Computed values

CaLa2Ga3 (space group P4/mmm) by r²SCAN+SOC -> E_f -0.57 eV/atom